Calculated properties

crystal; space group; functional; volume of the conventional unit cell (hexagonal axes) [Å³]; number of atoms in the cell; volume per atom [Å³]
Pd₃Se₂; R32; HSEsol; 271.9; 15; 18.13